DFT results

r2SCAN+rVV10 with HSE06 band edges predicts that a Se_Sb center in Sr5Al2Sb6 (Pnma) (site 8d at 0.17 0.56 0.17, in the growth that favours it most) (remark: further charges may be stable) has a defect formation energy at mid-gap of 1.15 eV.

r2SCAN+rVV10 with HSE06 band edges predicts that a N_Te center in indium monotelluride (R3m) (site 3a at 0 0 0.28, in the growth that favours it most) has a defect formation energy at mid-gap of 2.19 eV.

r2SCAN with HSE06 band edges gives a Zr_Cu center in CuInZrSe3 (Cmcm) (in the growth that favours it most) (remark: further charges may be stable) a defect formation energy at mid-gap of 1.31 eV.

r2SCAN with HSE06 band edges predicts that a V_Ru center in TaRuSb (F-43m) (in the growth that favours it most) has a defect formation energy at mid-gap of 2.37 eV.

r2SCAN with HSE06 band edges predicts that a Cl_O center in Mg2(SeO3)F2 (Pnma) (site 4c at 0.16 0.25 0.1, in the growth that favours it most) has a defect formation energy at mid-gap of 2.12 eV.

r2SCAN with HSE06 band edges predicts that an Al_B center in zinc blende boron nitride (in the growth that favours it most) has a defect formation energy at mid-gap of 3.00 eV.

r2SCAN with HSE06 band edges gives a Ge_Sb center in Ti2Ni2GaSb (I-42d) (in the growth that favours it most) a defect formation energy at mid-gap of 0.43 eV.

r2SCAN+rVV10 with HSE06 band edges predicts that In vacancy in Sc3In3ZrSe8 (R-3m) (in the growth that favours it most) (remark: Its formation energy is below zero at every Fermi level, so either the crystal takes up this defect in bulk, or a competing phase that would limit it isn't listed) has a defect formation energy at mid-gap of -0.27 eV.

r2SCAN with HSE06 band edges gives a Ge_i center in wurtzite-derived magnesium germanium nitride (in the growth that favours it most) a defect formation energy at mid-gap of 6.29 eV.

r2SCAN with HSE06 band edges gives an O_i center in Ag3BiO3 (I41) (in equilibrium with the phases into which the crystal would decompose) (remark: further charges may be stable) a defect formation energy at mid-gap of 1.10 eV.

r2SCAN with HSE06 band edges predicts that an O_I center in NdBi2O4I (P4/mmm) (in the growth that favours it most) has a defect formation energy at mid-gap of 1.38 eV.

r2SCAN+rVV10 with HSE06 band edges gives a K_i center in K3AlAs2 (P-1) (in the growth that favours it most) a defect formation energy at mid-gap of 0.35 eV.

r2SCAN+rVV10 with HSE06 band edges predicts that a V_In center in CuAu-I ordered InGaAs2 (P-4m2) (in the growth that favours it most) has a defect formation energy at mid-gap of 2.66 eV.

r2SCAN with HSE06 band edges predicts that Ba vacancy in Ba3P6O6N8 (P-3) (site 1a at 0 0 0, in equilibrium with the phases into which the crystal would decompose) (remark: further charges may be stable) has a defect formation energy at mid-gap of 1.53 eV.

r2SCAN+rVV10 with HSE06 band edges gives a Re_W center in 3R-tungsten diselenide (in the growth that favours it most) a defect formation energy at mid-gap of 0.74 eV.

r2SCAN with HSE06 band edges predicts that a Te_Sb center in Ti2Pd2AlSb (I-42d) (in the growth that favours it most) (remark: further charges may be stable) has a defect formation energy at mid-gap of 0.64 eV.